Simulation summary

[PBEsol] orthorhombic Pd3AgNb6 (space group Amm2, No. 38): unit cell volume = 331.4 Å³, number of atoms in the cell = 20